monoclinic TiSnS₃Se [No. 6], two-dimensional (2D) nanosheet, 2 layers by r2SCAN+D3(BJ) (remark: doubtful) => surface electron affinity 5.7 eV
monoclinic C₆H₁₀Cu₂N₂₀ [No. 14], (0 1 0) surface, terminated by H over NH₂, from the bulk band edges by HSE06 => surface electron affinity 3.5 eV
monoclinic Ba₂Ti₃Se₈ [No. 12], (1 1 0) surface, 19.8 Å film by LDA => surface electron affinity 4.1 eV
tetragonal BeP₂ [No. 92], (0 0 1) surface, 17.0 Å film by MGGAC => surface electron affinity 4.0 eV
RbVBr₃, slab model of the (10-10) surface, about 13 Å thick, with Cs for the outermost Rb by BEEF-vdW => electron affinity 2.2 eV
Sn2H3CPO3Cl2 [P-1], (010) surface, ending in H over H, HC and SnPOCl, from the bulk band edges by r2SCAN+rVV10 => surface electron affinity 2.1 eV
triclinic Cd(H₂PO₃)₂·H₂O [No. 2], (2 0 -1) surface, terminated by O (out of HO) over H (out of HO) and CdH₂PO₃, from the bulk band edges by r2SCAN+rVV10 => surface electron affinity 2.2 eV
monoclinic Ca₂GaMoO₆ [No. 14], (0 0 1) surface, terminated by half a plane of Ca₂O₂ over 2 O, from the bulk band edges by HSE06 => surface electron affinity 1.3 eV
monoclinic B₂S₂O₉ [No. 5], (0 0 1) surface, terminated by O over SO, from the bulk band edges by HSE06 => surface electron affinity 1.7 eV
orthorhombic Rb₅GeP₃ [No. 62], (0 0 1) surface, terminated by Rb over P, from the bulk band edges by HSE06 => surface electron affinity 0.9 eV
monoclinic Ba₂CaWO₆ [No. 12], (0 1 0) surface, 5.9 Å film by PBEsol => surface electron affinity 2.2 eV
tetragonal Sr₂SnO₄ [No. 138], (0 0 1) surface, terminated by 2 O over 2 Sr, from the bulk band edges by HSE06 => surface electron affinity 0.8 eV